Calculated properties

Task: estimate the r²SCAN result for CuNi₂O₄ in Fd3̄m.
Answer: site moments (Cu) -0.46 μB, site moments (Ni) 0.82 μB and site moments (O) -0.06 μB

Q: What does r²SCAN+U give for SrMnF₅ in C2/c?
A: The volume is 14.3 Å³/atom.

Task: estimate the r²SCAN result for La2GaSi2 in Immm.
Answer: volume 23.7 Å³/atom

Task: estimate the r²SCAN result for ScPd₄CuGa₂ in P4/mmm.
Answer: electrons per atom (filled shells, Ga 4s) 1.2, band centre from the Fermi level (filled shells, Ga 4s) -7.23 eV, electrons per atom (filled shells, Ga 4p) 2.4 and band centre from the Fermi level (filled shells, Ga 4p) -3.59 eV

Q: What does PET-OMat-S (machine-learned potential) give for WMoIrAl in Pmmm?
A: The volume is 15.1 Å³/atom.

Q: What does r²SCAN give for TiWN2 in Imm2?
A: The density is 11.02 g/cm³, the cohesive energy is 6.78 eV/atom and the states at Fermi level is 0.04 per eV per atom.

Task: estimate the r²SCAN+rVV10 result for the (10-11) surface of SrCaAg2As2 in P-3m1.
Answer: surface energy 0.90 J/m2

Task: estimate the r²SCAN+rVV10 shifted to the HSE06 gap result for CsLiNpS3 in Cmcm.
Answer: calculated onset above band gap 0.28 eV, onset of direct absorption at 10 per μm 3.01 eV, direct absorption at 589 nm 0.00 per μm and efficiency of an ideal solar cell 0.5 μm thick by direct absorption 5.3 %